Calculated properties

PBEsol predicts that Sr4Au2N (space group I4/mmm) has a cell volume per atom of 28.5 Å³ per atom.
r2SCAN+U gives V<sub>3</sub>O<sub>4</sub>F<sub>2</sub> (space group Pmn2<sub>1</sub>) a bulk/shear modulus ratio of 2.17, a longitudinal elastic wave velocity (v<sub>l</sub>) of 8.31 km/s, a transverse acoustic velocity of 4.44 km/s, an average speed of sound of 4.96 km/s, a Debye temperature of 673 K and a κ<sub>ph</sub>,min of 2.0 W/m-K.
r2SCAN gives GaIn<sub>4</sub>RhSc (space group P4/mmm) a cell volume per atom of 20.9 Å³ per atom.
MACE-MPA-0 (machine-learned potential) predicts that La3Y3Zn3AlTl2 (space group Imm2) has a bulk modulus B<sub>0</sub> of 52 GPa.
r2SCAN predicts that ZnMg<sub>30</sub>CuO<sub>32</sub> (space group P4/mmm) has an E<sub>form</sub> of -2.85 eV atom⁻¹.
r2SCAN+U gives RuFeLi<sub>4</sub>O<sub>6</sub> (space group C2) a shortest Ru–O bond length of 1.95 angstrom, a shortest Fe–O bond length of 2.01 angstrom and a shortest Li–O bond length of 2.05 angstrom.
AM05 predicts that bcc iron (space group Im-3m) has a Fe spin magnetic moment m<sub>s</sub> of 2.15 μB. When it is measured, the ordered moment is 2.2 μB (bcc, for Fe, 0 K, neutron diffraction).
r2SCAN predicts that MnAg<sub>2</sub>SiSSe<sub>3</sub> (space group Cm) has a bulk modulus B<sub>0</sub> of 57 GPa.